Calculated properties

C14H14N4O2 (P-1)
functional: r2SCAN+rVV10
energy above hull: 200 meV/atom
cohesive energy: 5.01 eV/atom
density: 1.49 g/cm³

In15Bi4Sb (P4/mmm)
functional: r2SCAN+rVV10
volume: 27.4 Å³/atom

C8H5CuN7O2 (P-1)
functional: r2SCAN+rVV10
net moment: 0.04 μB/atom

Pt3Sn2Ge2 (C2/m)
functional: r²SCAN
reflectance (450 nm): 53 %
reflectance (550 nm): 55 %
reflectance (633 nm): 57 %
reflectance (650 nm): 57 %

tantalum pentoxide (Pmmn), platinum-for-tantalum substitution, 25% Pt doping
functional: r2SCAN+rVV10
remark: doubtful: the moment doesn't fit the electron count, so bands are partly filled on this k-mesh
net spin moment of the cell: 0.878 μB
largest spin moment on one atom: 0.499 μB

1T-zirconium diselenide, temp. 600 K
functional: r2SCAN+rVV10
median speed (heat carriers along the worst direction): 1.6 km/s
median lifetime (heat carriers along the worst direction): 21 ps

MgNiMnF6 (P-31c)
functional: r2SCAN+U
field gradient Vzz (F): -6.74 ×10²¹ V/m²
field gradient's asymmetry (F): 0.81

cobalt monoboride (P63/mmc), same cell size and shape as PtB
functional: r²SCAN
remark: doubtful
lowest optical phonon at the zone centre (negative if imaginary): -708.9 cm⁻¹

GeNb2O6 (Cc), gallium-for-germanium substitution, at the allowed chemical potentials that minimize its formation energy
functional: r2SCAN with HSE06 band edges
formation energy with Fermi level in mid gap: 1.26 eV

YAl3N4 (Cm)
functional: r²SCAN
percent change of axes for 1 percent of volume (a): 0.37
percent change of axes for 1 percent of volume (b): 0.32
percent change of axes for 1 percent of volume (c): 0.30

ZrFe4Au (F-43m), biaxially strained by -1.5% in the (001) plane
functional: GGA-PBEsol
lowest optical phonon at the zone centre (negative if imaginary): 122.4 cm⁻¹

amorphous Hf28.8Al4Zr3.2O51.8N12.2
functional: r2SCAN+rVV10
remark: a learned potential made the glass
harmonic heat capacity (500 K): 0.338 J/(g K)
harmonic heat capacity (600 K): 0.350 J/(g K)

BaNd2O4 (Pnma), neutral vacancy on the barium sublattice, at the Ba-rich extreme
functional: r²SCAN
unrelaxed formation energy: 9.65 eV

AsTe (P-3m1)
functional: r2SCAN+rVV10
energy of formation: 0.03 eV/atom

W5Si3(101) [I4/mcm]/Te2O5(001) [P21] interface
functional: r2SCAN+rVV10
remark: this method failed a lab check: work of separation
work of separation: 2.15 J/m²

C22H22N4 (P-1)
functional: r2SCAN+rVV10
electron mass (at 5° from [1−10]): 2.9 m_e
electron mass (at 6° from [110]): 7.2 m_e
electron mass (at 5° from the normal to the ab plane): 42 m_e

Mg2AgGa5 (I4/mmm)
functional: r²SCAN
states at the Fermi level per eV per atom of its element (Ag 4d): 0.067
states at the Fermi level per eV per atom of its element (Ga 4s): 0.13
states at the Fermi level per eV per atom of its element (Ga 4p): 0.39

KNi2S2 (I4/mmm)
functional: r²SCAN
net moment: 0.56 μB/atom

face-centered cubic gold(0001) slab, 9.8 Å thin film
functional: PET-OMat-S (machine-learned potential)
surface energy: 0.64 J/m2
measured: Au (fcc, Fm-3m): mean surface energy 1.4 J/m²

CuZnF4 (I-4)
functional: r²SCAN
energy of formation: -2.06 eV/atom

MnCu5Sn2 (P4/mmm)
functional: r²SCAN
electrons per atom (filled shells, Mn 3d): 5.7
band centre from the Fermi level (filled shells, Mn 3d): -3.23 eV
electrons per atom (filled shells, Cu 3d): 9.8
band centre from the Fermi level (filled shells, Cu 3d): -3.52 eV
electrons per atom (filled shells, Sn 5s): 1.5
band centre from the Fermi level (filled shells, Sn 5s): -8.50 eV

Zr2Fe3Co (P63/mmc)
functional: r²SCAN
interband ε2 (0.5 eV): 71
interband ε2 (0.75 eV): 42
interband ε2 (1 eV): 32
interband ε2 (1.25 eV): 36
interband ε2 (1.5 eV): 38
interband ε2 (2 eV): 27

CaY3Rh8 (R3m)
functional: r²SCAN
interband ε2 (3 eV): 15
interband ε2 (5 eV): 7.0

perovskite rubidium cobalt fluoride
functional: r2SCAN+U
mean Bader basin volume (Rb): 21.6 Å³
mean Bader basin volume (Co): 9.1 Å³
mean Bader basin volume (F): 13.1 Å³